Formula; Space group; System; Theory; Unit-cell parameter a [Å]; Cell parameter along the c axis [Å]; Average distance from the dopant site to its 12 nearest neighbors [Å]; Relative change in volume per atom [%]
ScCuGa₂; P4/mmm, #123; Nb-on-Sc substitution, 1 in 8; r²SCAN; 3.986; 3.948; 2.786; -1.229